Simulation summary

The (001) surface of Sr3Cu2Fe2O5S2 in I4/mmm (ending in half a plane of Cu over S) was studied in r2SCAN, where its tensile surface stress averaged over directions equals -1.0 N/m. Within DSH, InKO₂ in #194 (+2% biaxial strain in the (11-20) plane, other dimensions held) is found to have a calculated smallest direct gap of 4.981 eV.